DFT results

Ge2Ta2O8(SO4) (space group Cc) was studied in r2SCAN shifted to the HSE06 gap, where its n(0) equals 1.72, its high-frequency dielectric constant ε_∞ equals 2.96, its optical constant n at 589 nm equals 1.75, its static electronic birefringence equals 0.031, its optical anisotropy Δn (589 nm) equals 0.034 and its Abbe number equals 40.
Within r²SCAN, a neutral Ta vacancy in YTaN2 (space group Pnma) (Ta-rich) is found to have a ΔE_f without atomic relaxation of 5.31 eV and a net moment change of 0.0 Bohr magnetons.
Within r2SCAN+rVV10 with HSE06 band edges, the LiTaO3(11-20)/AlSb(110) heterointerface is found to have a valence band offset E_v(film) − E_v(substrate) of -4.54 eV and a conduction band offset E_c(film) − E_c(substrate) of -0.85 eV.
Sr6Sn2Si (space group P-62m) was studied in r²SCAN, where its real relative permittivity (n² − k²) at 633 nm equals 3.8 and its imaginary part of the relative permittivity at 633 nm equals 20.
Within r2SCAN+rVV10, monoclinic LiY2AgTe4 (space group P2/m, no. 10) is found to have a density of 5.89 g/cm³, an energy relative to competing phases of 6 meV per atom and a crystal binding energy relative to isolated atoms of 4.24 eV/atom.
A sodium-for-calcium substitution in tetragonal SrCaSi4 (space group I-4m2, no. 119) (substituted fraction x = 1/5) was studied in r²SCAN, where its mean density of states in a window of roughly ±0.4 eV centred on E_F equals 0.292 states/eV per atom.
Within r2SCAN+rVV10, monoclinic Ba3Au2Sb2 (space group C2/m, no. 12) is found to have an unscreened intraband plasma energy of 2.62 eV, a lowest unscreened intraband plasma energy over electric-field directions of 1.19 eV, a ħω of the lowest plasmon of 10.45 eV, a percentage of solar radiation absorbed by an opaque slab of 62 %, a visible light transmittance of a 10 nm film of 42 % and a width of the hyperbolic region of 0.43 eV.
trigonal BaGe2 (space group P-3m1, no. 164) was studied in PBEsol+D3(BJ), where its formation enthalpy equals -0.6 eV/atom.
Vanadium dissolved at low concentration in triclinic Ni7PtSi8 (space group P-1, no. 2) was studied in r²SCAN (remark: it replaces Ni; with a chemical potential of -0.85 eV for the replaced atom), where its heat of solution with respect to the pure elemental solute equals 0.00 eV.
monoclinic Tl2Ge2Se5 (space group C2/c, no. 15) was studied in DD-RSH-CAM with spin-orbit coupling, where its theoretical difference between the lowest direct and fundamental band gaps (E_dir − E_g) in DD-RSH-CAM equals 0.14 eV.
monoclinic Zr4N5 (space group C2/m, no. 12) was studied in r²SCAN, where its reflectance at 450 nm equals 29 %, its reflectance at 550 nm equals 18 %, its reflectance at 633 nm equals 26 % and its reflectance at 650 nm equals 31 %.
the Hg0.25Mg0.75S0.875Te0.125–GaPSb (62.5% Sb) heterointerface, (110) orientation, at the in-plane lattice constant of InP was studied in HSE06 with spin–orbit coupling, where its valence band offset E_v(first layer) − E_v(second layer) equals -1.52 eV, its theoretical band gap of the first layer equals 2.18 eV and its theoretical band gap of the second layer equals 0.940 eV.